Task: estimate the MACE-MPA-0+D3(BJ) (machine-learned potential) result for titanium trisulfide [P21/m] (remark: doubtful).
Answer: unit cell volume 137.8 Å³ and number of formula units Z 2

Q: What does HSE06 give for Cu3VS3Se [R3m]?
A: The unit-cell volume (hexagonal axes, Z = 3) is 500.7 Å³.

Q: What does MACE-MPA-0 (machine-learned potential) give for ZrVCu6 [Pmm2]?
A: The unit cell volume (Z = 1) is 108.9 Å³ and the volume per atom is 13.62 Å³.

Task: estimate the TM result for cesium hexafluoroosmate(V) [R-3m].
Answer: cell volume (hexagonal axes) 422.8 Å³ and number of atoms in the cell 24

Task: estimate the PBEsol result for Pr2PdSb4 [P-4m2].
Answer: cell volume V 188.2 Å³ and number of formula units Z 1

Task: estimate the PBEsol result for LaZnAl [Imma].
Answer: unit cell volume (12 atoms) 250.2 Å³

Task: estimate the PBEsol result for lithium barium fluoride [Pm-3m].
Answer: cell volume 61.86 Å³ and number of atoms in the cell 5

Task: estimate the r2SCAN+D3(BJ) result for Ba2CuO2F2 [I4/mmm].
Answer: unit-cell volume 221.1 Å³ and number of formula units Z 2

Q: What does PET-OMat-S (machine-learned potential) give for V2WRh [P4/mmm]?
A: The unit cell volume is 57.16 Å³ and the number of atoms in the cell is 4.

Task: estimate the r2SCAN result for MoW5Pt2 [C2/m].
Answer: unit-cell volume 251.5 Å³ and number of formula units Z 2

Q: What does HSE06+D3 give for PdGa [P213]?
A: The unit cell volume is 112.6 Å³ and the number of formula units Z is 4.

Q: What does r2SCAN+SOC give for LuScCS [R3m]?
A: The cell volume (hexagonal axes) is 195.1 Å³ and the number of atoms in the cell is 12.

Q: What does PBEsol give for IrNiCu4 [P4/mmm]?
A: The unit cell volume is 70.30 Å³ and the number of atoms in the cell is 6.

Q: What does r2SCAN give for Mn11Ge8 [Pnma]?
A: The unit cell volume (76 atoms) is 1072 Å³ and the volume per atom is 14.10 Å³.

Task: estimate the r2SCAN result for MnCo3Si2 [P-3m1].
Answer: volume of the unit cell (Z = 1) 64.80 Å³

Task: estimate the r2SCAN+U result for iron sesquioxide [P-31c].
Answer: volume of the unit cell (Z = 8) 407.6 Å³ and volume per atom 10.19 Å³

Q: What does r2SCAN0 give for Rb2HfO3 [Cmcm]?
A: The unit cell volume is 459.1 Å³ and the number of formula units Z is 4.

Task: estimate the WC result for LiScSeTe [P3m1].
Answer: cell volume V 99.80 Å³ and number of formula units Z 1

Task: estimate the r2SCAN+rVV10 result for Ba2HFI2 [P-4m2].
Answer: unit cell volume 170.2 Å³ and number of formula units Z 1

Q: What does r2SCAN+rVV10 give for Ag2Nb2S5 [Cmcm]?
A: The cell volume V (36 atoms) is 720.7 Å³.

Q: What does PBEsol give for AgTeSe2 [I4/mmm]?
A: The cell volume V (8 atoms) is 186.3 Å³.

Task: estimate the r2SCAN result for Zr2Ti5Ni2Zn [P4/mbm].
Answer: conventional cell volume 336.8 Å³ and number of formula units Z 2

Task: estimate the r2SCAN+U result for MnW12Mo11O48 [Cmmm].
Answer: unit-cell volume 1691 Å³ and number of atoms in the cell 144

Q: What does PET-OMat-S (machine-learned potential) give for HfSi3C3Sn [Cm]?
A: The unit cell volume (16 atoms) is 235.4 Å³.

Q: What does PBEsol give for HfZrTiO6 [I4mm]?
A: The volume of the conventional unit cell (18 atoms) is 183.6 Å³.

Task: estimate the r2SCAN+rVV10 result for AlSb [Cm].
Answer: unit cell volume (24 atoms) 720.2 Å³

Q: What does PBE give for lithium bismuthate [R-3c]?
A: The volume of the unit cell (hexagonal axes) is 372.3 Å³ and the number of atoms in the cell is 30.

Q: What does PBE give for ThPt3B [P4mm]?
A: The cell volume V (5 atoms) is 84.35 Å³ and the volume per atom is 16.87 Å³.

Task: estimate the PW91 result for MgZnO2 [P3m1].
Answer: cell volume 49.30 Å³, number of atoms in the cell 4 and volume per atom 12.33 Å³

Q: What does r2SCAN+D3(BJ) give for wurtzite cadmium telluride?
A: The unit-cell volume is 138.6 Å³, the number of atoms in the cell is 4 and the volume per atom is 34.64 Å³.

Task: estimate the revPBE result for Rb2CuVS4 [Fddd].
Answer: unit cell volume 1931 Å³ and number of atoms in the cell 64

Q: What does r2SCAN give for Zr2TaNbNi4Ge8 [I4mm]?
A: The unit-cell volume (32 atoms) is 494.0 Å³ and the volume per atom is 15.44 Å³.